Simulation summary

crystal & space group & method & result \\
\hline
CuBe3S4 & P-43m & DFT (r2SCAN) & volume of the conventional unit cell 121.5 Å³; number of atoms in the cell 8 \\
Ti2GeO6 & C2 & hybrid DFT (HSE06) & unit cell volume 245.2 Å³; number of atoms in the cell 18 \\
NiCo2Ti3GeSi2 & Pm & DFT (PBEsol) & unit cell volume 115.6 Å³; number of formula units Z 1 \\
lillianite Bi2Pb3S6 & - & DFT (PBEsol) & unit cell volume (44 atoms) 1113 Å³ \\
Nb2TiHfGe8 & C222 & DFT (PBEsol) & unit cell volume (24 atoms) 391.5 Å³ \\
titanite-type CaSi2O5 & C2/c & DFT (r2SCAN) & unit-cell volume (Z = 4) 321.3 Å³ \\
K3Fr2I2Br3 & C2/m & DFT (r2SCAN) & volume of the unit cell (20 atoms) 930.9 Å³ \\
LaPtGaSi & Cmcm & DFT (PBEsol) & unit-cell volume 321.1 Å³; number of atoms in the cell 16 \\